Calculated properties

crystal	symmetry	theory	result
AlTi$_{3}$N	#63	r2SCAN	B$_{0}$ 156 GPa
Ni$_{9}$SbAs$_{2}$	#123	r2SCAN	number of 3d electrons per nickel atom in filled states 8.9; normalized first moment of the occupied Ni 3d projected density of states about E$_{F}$ -2.15 eV; number of 5s electrons per antimony atom in filled states 1.6; normalized first moment of the occupied Sb 5s projected density of states about E$_{F}$ -11.14 eV; number of 5p electrons per antimony atom in filled states 3.5; normalized first moment of the occupied Sb 5p projected density of states about E$_{F}$ -5.54 eV